DFT results

Cu2MgCr4S8 [R-3m] by r2SCAN meta-GGA => depth of the opposite-spin VBM below the overall VBM 0.07 eV, opposite-spin CBM relative to the overall CBM 0.28 eV